Simulation summary

| Crystal | Symmetry | Method | Remark | Result |
|---|---|---|---|---|
| α-VIr | - | MS2 | in its own antiferromagnetic order | net magnetisation per formula unit 0.00 μB |
| K2MgSbI | Pmmn | optB86b-vdW | - | magnetic moment 0.00 μB/formula unit |
| MoGa2Si | P1 | r²SCAN | - | total magnetic moment 0.00 μB/formula unit |
| cubic Laves phase HfCo2 | - | r²SCAN | - | magnetic moment per formula unit 2.05 μB |
| Mn3V3Se8 | R-3m | r²SCAN | - | M_tot 20.00 μB per formula unit |
| Mo9Ge | P21/m | r²SCAN | - | magnetic moment 0.00 μB per formula unit |
| HgCdTeSe | R3m | HSE06+D3 | - | net magnetic moment 0.00 μB/formula unit |
| EuRh2Ga | P6_3/mmc | PBE+U | another spin order may be lower | magnetic moment per formula unit 6.99 μB |
| MgVO3 | Cmcm | PBEsol+SOC | other calculations of this phase find no net moment | total magnetic moment 1.0 μB per formula unit |
| Na2Gd2MgSi4O12F2 | P2_1/c | r²SCAN | - | magnetic moment 0.00 μB/formula unit |
| BaSn7S8 | R3 | r2SCAN+rVV10 | - | net magnetic moment 0.00 μB per formula unit |
| ReCoCu2AuGe | P31m | r²SCAN | - | magnetic moment 0.05 μB/formula unit |